Simulation summary

Calculations on Zr₂PaTl₂Se₆ (C2/m) with r²SCAN+rVV10 yield a ΔE_hull of 56 meV/atom, a cohesive energy Ec of 4.89 eV per atom, a DOS at EF of 0.27 per eV per atom, a γ_band of 7.2 mJ/(mol K²), a mass density of 6.89 g/cm3 and a heat of formation with spin-orbit effects included of -1.250 eV per atom.
Calculations on Sc₂Ba₃O₅Te (P4/mmm) with r²SCAN yield a Cv(50 K) of 68 J/(mol K), a Cv(100 K) of 135 J/(mol K), a Cv(200 K) of 208 J/(mol K), a Cv(298 K) of 238 J/(mol K), a Cv(600 K) of 264 J/(mol K) and a Cv(1000 K) of 271 J/(mol K).
With PBEsol+DMFT, we obtain for SnCoLa₂ (R3m) a Sommerfeld coefficient γ of 15.172 mJ/(mol K²).
Calculations on Heusler AlTiCo₂ with r²SCAN yield a ΔE_hull of 0.0 meV/atom, a cohesive energy Ec of 5.04 eV per atom, a DOS at EF of 0.25 per eV per atom, a γ_band of 2.36 mJ/(mol K²) and a mass density of 6.49 g/cm3.
Calculations on CuGeS3 (P21/m) with r²SCAN+rVV10 yield a ΔE_hull of 99 meV/atom, a cohesive energy Ec of 3.77 eV per atom, a DOS at EF of 0.27 per eV per atom, a γ_band of 3.15 mJ/(mol K²) and a mass density of 3.76 g/cm3.
Calculations on Al₂Cs₂Sb₂O₇ (P3̄m1) with r²SCAN yield a 50 K vibrational entropy of 47 J/(mol K), a 100 K vibrational entropy of 120 J/(mol K), a 200 K vibrational entropy of 237 J/(mol K), a 298 K vibrational entropy of 328 J/(mol K), a 600 K vibrational entropy of 521 J/(mol K) and a 1000 K vibrational entropy of 679 J/(mol K).
With r²SCAN, we obtain for Ti₃CrTe₆ (R3̄) a ΔE_hull of 12 meV/atom, a cohesive energy Ec of 3.87 eV per atom, a DOS at EF of 0.57 per eV per atom, a γ_band of 13.5 mJ/(mol K²), a mass density of 6.09 g/cm3 and a heat of formation with spin-orbit effects included of -0.752 eV per atom.
Calculations on Mg2CdO3 (Cc) with r²SCAN yield a 50 K vibrational entropy of 9.0 J/(mol K), a 100 K vibrational entropy of 29.4 J/(mol K), a 200 K vibrational entropy of 74.4 J/(mol K), a 298 K vibrational entropy of 115.2 J/(mol K), a 600 K vibrational entropy of 205.2 J/(mol K) and a 1000 K vibrational entropy of 278.4 J/(mol K).
With r²SCAN+rVV10, we obtain for K4LiPa3Se8 (R-3m) a ΔE_hull of 34 meV/atom, a cohesive energy Ec of 4.56 eV per atom, a DOS at EF of 0.41 per eV per atom, a γ_band of 15.5 mJ/(mol K²), a mass density of 5.33 g/cm3 and a heat of formation with spin-orbit effects included of -1.591 eV per atom.
Calculations on RhLaSr₃O₆ (R3̄c) with r²SCAN yield a 50 K vibrational entropy of 19 J/(mol K), a 100 K vibrational entropy of 73 J/(mol K), a 200 K vibrational entropy of 182 J/(mol K), a 298 K vibrational entropy of 268 J/(mol K), a 600 K vibrational entropy of 443 J/(mol K) and a 1000 K vibrational entropy of 580 J/(mol K).
With r²SCAN, we obtain for InZnF₆ (R3̄) a Cv(50 K) of 38.4 J/(mol K), a Cv(100 K) of 92.0 J/(mol K), a Cv(200 K) of 149.6 J/(mol K), a Cv(298 K) of 172.8 J/(mol K), a Cv(600 K) of 192.0 J/(mol K) and a Cv(1000 K) of 196.8 J/(mol K).
With r²SCAN, we obtain for ZrNb2Co (P21/m) a ΔE_hull of 144 meV/atom, a cohesive energy Ec of 5.83 eV per atom, a DOS at EF of 1.00 per eV per atom, a γ_band of 9.44 mJ/(mol K²) and a mass density of 7.99 g/cm3.
With r²SCAN, we obtain for Bi₃Pd₄Sr₂As (P4̄m2) a ΔE_hull of 56 meV/atom, a cohesive energy Ec of 3.62 eV per atom, a DOS at EF of 0.46 per eV per atom, a γ_band of 10.9 mJ/(mol K²), a mass density of 8.92 g/cm3 and a heat of formation with spin-orbit effects included of -0.612 eV per atom.
With r²SCAN, we obtain for InScN₂ (I4₁/amd) a lowest zone-centre optic mode frequency (negative when imaginary) of 146.1 cm⁻¹, a mean coefficient of linear thermal expansion at T = 300 K of 8.844 ×10⁻⁶ K⁻¹, a linear thermal expansion coefficient perpendicular to the c axis at 300 K of 9.053 ×10⁻⁶ K⁻¹, a linear thermal expansivity along c at 300 K of 8.425 ×10⁻⁶ K⁻¹, an average Grüneisen parameter at 300 K of 1.907 and a constant-pressure heat capacity at 300 K of 81.32 J/(mol K).
Calculations on MgZr2Rh3 (Cmmm) with r²SCAN yield a ΔE_hull of 44 meV/atom, a cohesive energy Ec of 5.71 eV per atom, a DOS at EF of 0.50 per eV per atom, a γ_band of 7.08 mJ/(mol K²) and a mass density of 8.49 g/cm3.
With r²SCAN+U, we obtain for CoMgP₄O₁₂ (C2/c) a Cv(50 K) of 36 J/(mol K), a Cv(100 K) of 106 J/(mol K), a Cv(200 K) of 214 J/(mol K), a Cv(298 K) of 281 J/(mol K), a Cv(600 K) of 380 J/(mol K) and a Cv(1000 K) of 419 J/(mol K).
With r²SCAN+rVV10, we obtain for CuCeCsS₃ (Cmcm) a 50 K vibrational entropy of 30.6 J/(mol K), a 100 K vibrational entropy of 79.8 J/(mol K), a 200 K vibrational entropy of 159.0 J/(mol K), a 298 K vibrational entropy of 213.0 J/(mol K), a 600 K vibrational entropy of 314.4 J/(mol K) and a 1000 K vibrational entropy of 390.0 J/(mol K).
Calculations on Cr₂La₂CSi₂ (I4/mmm) with PBEsol+DMFT yield a Sommerfeld coefficient γ of 17.703 mJ/(mol K²).
With r²SCAN+rVV10, we obtain for praseodymium oxide iodide (PrOI) (P4/nmm) a 50 K vibrational entropy of 15.6 J/(mol K), a 100 K vibrational entropy of 39.9 J/(mol K), a 200 K vibrational entropy of 76.2 J/(mol K), a 298 K vibrational entropy of 101.4 J/(mol K), a 600 K vibrational entropy of 150.6 J/(mol K) and a 1000 K vibrational entropy of 188.1 J/(mol K).
Calculations on Al₄AgTe₇ (Pmn2₁) with r²SCAN+rVV10 yield a ΔE_hull of 109 meV/atom, a cohesive energy Ec of 3.33 eV per atom, a DOS at EF of 0.09 per eV per atom, a γ_band of 2.5 mJ/(mol K²), a mass density of 4.38 g/cm3 and a heat of formation with spin-orbit effects included of -0.347 eV per atom.
Calculations on BaIn6Ge2 (P4/mmm) with r²SCAN yield a ΔE_hull of 108 meV/atom, a cohesive energy Ec of 2.87 eV per atom, a DOS at EF of 0.48 per eV per atom, a γ_band of 10.08 mJ/(mol K²) and a mass density of 6.67 g/cm3.
With r²SCAN, we obtain for Sn₂GaHf₆ (P6̄2m) a ΔE_hull of 0.0 meV/atom, a cohesive energy Ec of 5.72 eV per atom, a DOS at EF of 0.49 per eV per atom, a γ_band of 10.35 mJ/(mol K²), a mass density of 11.95 g/cm3 and a heat of formation with spin-orbit effects included of -0.443 eV per atom.
Calculations on Sn₂Cu₃NiCo₂ (Pm) with PBEsol+DMFT yield a Sommerfeld coefficient γ of 29.640 mJ/(mol K²).
Calculations on Mn₅MoNb₄ (P4/mmm) with r²SCAN yield a ΔE_hull of 139 meV/atom, a cohesive energy Ec of 4.67 eV per atom, a DOS at EF of 0.55 per eV per atom, a γ_band of 13.0 mJ/(mol K²) and a mass density of 8.50 g/cm3.
Calculations on AlNiPt₂ (Cmmm) with r²SCAN yield a ΔE_hull of 45 meV/atom, a cohesive energy Ec of 5.57 eV per atom, a DOS at EF of 0.56 per eV per atom, a γ_band of 5.32 mJ/(mol K²), a mass density of 14.55 g/cm3 and a heat of formation with spin-orbit effects included of -0.646 eV per atom.
Calculations on SnHgF₆ (R3̄) (temperature: 300) with self-consistent phonons (a learned potential corrected by r²SCAN+rVV10, on DFT's structure as the potential relaxed it when warm) yield a vibrational free energy at 300 K from SCPH with an r2SCAN-corrected potential of -0.5 meV/atom, a SCPH vibrational entropy S_vib at 300 K (r2SCAN-corrected potential) of 231.2 J/(mol K), a temperature above which the structure is dynamically stable by SCPH with a machine-learning potential corrected to r2SCAN of 0.0 K and an anharmonicity score at 300 K for classical nuclei from SCPH with an r²SCAN-corrected ML potential of 0.30.
With r²SCAN, we obtain for Ni₅Sc (P6/mmm) a 50 K vibrational entropy of 12.0 J/(mol K), a 100 K vibrational entropy of 50.4 J/(mol K), a 200 K vibrational entropy of 123.6 J/(mol K), a 298 K vibrational entropy of 176.4 J/(mol K), a 600 K vibrational entropy of 276.0 J/(mol K) and a 1000 K vibrational entropy of 351.6 J/(mol K).
With r²SCAN, we obtain for Ga₂Co₂La₇ (Cmmm) a ΔE_hull of 116 meV/atom, a cohesive energy Ec of 4.06 eV per atom, a DOS at EF of 0.84 per eV per atom, a γ_band of 21.8 mJ/(mol K²) and a mass density of 6.40 g/cm3.
With r²SCAN+U, we obtain for CuMn(PO4)2 (P21/m) a Cv(50 K) of 29 J/(mol K), a Cv(100 K) of 77 J/(mol K), a Cv(200 K) of 150 J/(mol K), a Cv(298 K) of 196 J/(mol K), a Cv(600 K) of 259 J/(mol K) and a Cv(1000 K) of 283 J/(mol K).
Calculations on Ga₁₂PdHo₄ (Im3̄m) with ab initio molecular dynamics (r²SCAN, at a learned potential's melting point) yield a ΔH_fus (AIMD) of 347 kJ/mol, a volume expansion on melting ΔV/Vs of 8.7 %, a volume of the solid at the calculated melting point from ab initio molecular dynamics of 19.53 Å³ per atom, an AIMD liquid density at the calculated melting point of 7.37 g/cm3, a mean self-diffusion coefficient D of the liquid at the calculated melting temperature from ab initio molecular dynamics of 1.5 10⁻⁵ cm²/s and a liquid-phase Fermi-level DOS from first-principles molecular dynamics at the computed melting point of 0.44 per eV and atom.
Calculations on CoCaSrN₂ (C2/m) with r²SCAN yield a Cv(50 K) of 20.5 J/(mol K), a Cv(100 K) of 53.0 J/(mol K), a Cv(200 K) of 89.0 J/(mol K), a Cv(298 K) of 104.5 J/(mol K), a Cv(600 K) of 119.0 J/(mol K) and a Cv(1000 K) of 122.5 J/(mol K).
Calculations on CoRhHfSc (F4̄3m) with PBEsol+DMFT yield a Sommerfeld coefficient γ of 14.008 mJ/(mol K²).